Computed values

## LiSbS2 (space group C2/c)
r2SCAN results
G: 17.0 GPa
E: 43.2 GPa
Poisson's ratio ν: 0.27
density: 3.71 g/cm3
bulk modulus under hydrostatic loading: 28.7 GPa
universal elastic anisotropy index: 1.6

## IrRuY2 (space group Fm-3m, no. 225)
r2SCAN results
G: 59.1 GPa
E: 154 GPa
Poisson's ratio ν: 0.30
density: 9.94 g/cm3
bulk modulus under hydrostatic loading: 132 GPa
universal elastic anisotropy index: 0.06

## C3H9AsN6O4 (space group P-1)
r2SCAN+rVV10 results
G: 9.1 GPa
E: 24.2 GPa
Poisson's ratio ν: 0.33
density: 2.07 g/cm3
bulk modulus under hydrostatic loading: 18.8 GPa
universal elastic anisotropy index: 7.7

## Mn2RhTa3 (space group P4/mmm, no. 123)
r2SCAN results
G: 92.5 GPa
E: 247 GPa
Poisson's ratio ν: 0.34
density: 14.2 g/cm3
bulk modulus under hydrostatic loading: 251 GPa
universal elastic anisotropy index: 0.27

## La2CuAl2 (space group C2/m)
r2SCAN results
G: 21.7 GPa
E: 55.9 GPa
Poisson's ratio ν: 0.29
density: 5.51 g/cm3
bulk modulus under hydrostatic loading: 36.2 GPa
universal elastic anisotropy index: 2.4

## Ca2Ge2RhRu (space group P-4m2, no. 115)
r2SCAN results
G: 48.1 GPa
E: 119 GPa
Poisson's ratio ν: 0.24
density: 5.84 g/cm3
bulk modulus under hydrostatic loading: 73.3 GPa
universal elastic anisotropy index: 0.73

## Ag2HfMgO4 (space group P2/m, no. 10)
r2SCAN results
G: 39 GPa
E: 106 GPa

## Cu2MgY2 (space group P4/mbm, no. 127)
r2SCAN results
G: 13 GPa
E: 35 GPa

## B1 barium selenide
r2SCAN+rVV10 results
G: 23.6 GPa
E: 59.4 GPa
Poisson's ratio ν: 0.26
density: 4.98 g/cm3
bulk modulus under hydrostatic loading: 40.8 GPa
universal elastic anisotropy index: 1.1
experimental value: density = 5.02 g/cm³ (cubic, 298 K), bulk modulus = 39.6 GPa (298 K, isothermal)

## GeS4Te4V4 (space group F-43m, no. 216)
r2SCAN results
G: 29 GPa
E: 69 GPa

## Ta2Fe4GaAl (space group P4/mmm)
PBEsol results
G: 143 GPa
E: 358 GPa

## C10H8CuN2O6V2 (space group P-1, no. 2)
r2SCAN+rVV10 results
G: 12.6 GPa
E: 32.6 GPa
Poisson's ratio ν: 0.29
density: 2.32 g/cm3
bulk modulus under hydrostatic loading: 24.0 GPa
universal elastic anisotropy index: 2.6

## Si3Ti3V2 (space group P63/mcm, no. 193)
r2SCAN results
G: 109 GPa
E: 267 GPa

## AlNi6Te2 (space group I4mm, no. 107)
r2SCAN results
G: 54 GPa
E: 141 GPa

## Mg2In2Se4S (space group P-3m1)
r2SCAN+rVV10 results
G: 17.2 GPa
E: 45.0 GPa
Poisson's ratio ν: 0.30
density: 4.65 g/cm3
bulk modulus under hydrostatic loading: 36.9 GPa
universal elastic anisotropy index: 1.3

## Ca3In4La (space group R-3m, no. 166)
r2SCAN+rVV10 results
G: 22 GPa
E: 57 GPa

## PON (phosphorus oxynitride) (space group Cc, no. 9)
r2SCAN results
G: 57.8 GPa
E: 130 GPa
Poisson's ratio ν: 0.13
density: 2.69 g/cm3
bulk modulus under hydrostatic loading: 54.3 GPa
universal elastic anisotropy index: 0.80
experimental value: PON (cristobalite-type, I-42d): bulk modulus = 83 GPa (298 K, nonhydrostatic compression, Birch-Murnaghan fit spanning a subtle transition at 12-20 GPa, synchrotron X-ray diffraction)

## AgSi2Y5 (space group I4/mcm, no. 140)
r2SCAN results
G: 31.7 GPa
E: 81.9 GPa
Poisson's ratio ν: 0.29
density: 4.99 g/cm3
bulk modulus under hydrostatic loading: 65.9 GPa
universal elastic anisotropy index: 0.34

## Zr8C4O3 (space group R-3m)
r2SCAN results
G: 118 GPa
E: 294 GPa

## BaCu3Se3 (space group C2/m, no. 12)
r2SCAN+rVV10 results
G: 19 GPa
E: 51 GPa

## AsHf4P3 (space group R-3m, no. 166)
r2SCAN results
G: 81.8 GPa
E: 207 GPa
Poisson's ratio ν: 0.26
density: 10 g/cm3
bulk modulus under hydrostatic loading: 145 GPa
universal elastic anisotropy index: 1.4

## C7H2BrF4NO (space group P-1)
r2SCAN+rVV10 results
G: 7.7 GPa
E: 20.0 GPa
Poisson's ratio ν: 0.30
density: 2.44 g/cm3
bulk modulus under hydrostatic loading: 14.6 GPa
universal elastic anisotropy index: 7.3

## Ga2GeNa2S6 (space group Fdd2, no. 43)
r2SCAN+rVV10 results
G: 11 GPa
E: 29 GPa

## Na3CrF6 (sodium hexafluorochromate(III)) (space group P21/c, no. 14)
r2SCAN+U results
G: 28 GPa
E: 72 GPa

## UO2(C2O4)·3H2O (space group P21/c, no. 14)
r2SCAN+rVV10 results
G: 6.8 GPa
E: 17.6 GPa
Poisson's ratio ν: 0.30
density: 3.27 g/cm3
bulk modulus under hydrostatic loading: 11.0 GPa
universal elastic anisotropy index: 5.3

## Hf3N (space group P6322, no. 182)
r2SCAN results
G: 85.4 GPa
E: 218 GPa
Poisson's ratio ν: 0.28
density: 13.1 g/cm3
bulk modulus under hydrostatic loading: 163 GPa
universal elastic anisotropy index: 0.07

## SrSc2Se4 (space group Pnma)
r2SCAN+rVV10 results
G: 36.6 GPa
E: 92.6 GPa
Poisson's ratio ν: 0.26
density: 4.78 g/cm3
bulk modulus under hydrostatic loading: 65.2 GPa
universal elastic anisotropy index: 0.10

## CFe2P2Sc2 (space group C2/m, no. 12)
r2SCAN results
G: 78.9 GPa
E: 193 GPa
Poisson's ratio ν: 0.22
density: 4.99 g/cm3
bulk modulus under hydrostatic loading: 103 GPa
universal elastic anisotropy index: 1.7

## N3SnTi4 (space group P63/mmc, no. 194)
r2SCAN results
G: 126 GPa
E: 315 GPa

## alpha-Eu2GeS4
r2SCAN results
G: 21.9 GPa
E: 55.0 GPa
Poisson's ratio ν: 0.26
density: 4.87 g/cm3
bulk modulus under hydrostatic loading: 37.2 GPa
universal elastic anisotropy index: 0.33
experimental value: density = 4.889 g/cm³ (α, monoclinic, 298 K, calculated from X-ray cell)

## Au2NNb3 (space group P4132, no. 213)
r2SCAN results
G: 96.9 GPa
E: 255 GPa
Poisson's ratio ν: 0.32
density: 12.6 g/cm3
bulk modulus under hydrostatic loading: 230 GPa
universal elastic anisotropy index: 0.01

## LaMoN3 (space group R3c, no. 161)
PBEsol results
G: 52 GPa
E: 142 GPa